First-principles data

Pb₃CGe₂ (I4̄m2) was studied in MACE-MPA-0 (machine-learned potential), where its cell volume V (12 atoms) equals 322.9 Å³ and its volume per atom equals 26.91 Å³.